* C14 Mn$_{2}$Sc (space group P6$_{3}$/mmc, hexagonal): vdW-DF-cx volume of the conventional unit cell (12 atoms) 161.3 Å³
* SnPbS$_{2}$ (space group R-3m, rhombohedral): PET-OMAD-S (machine-learned potential) volume of the conventional unit cell (hexagonal axes, 12 atoms) 295.7 Å³
* La$_{3}$K$_{3}$S$_{3}$Te$_{2}$Se (space group Cm, monoclinic): r2SCAN volume of the conventional unit cell 789.3 Å³, number of formula units Z 2
* PbCu$_{6}$ (space group R-3m, rhombohedral): r2SCAN volume of the conventional unit cell (hexagonal axes) 291.2 Å³, number of atoms in the cell 21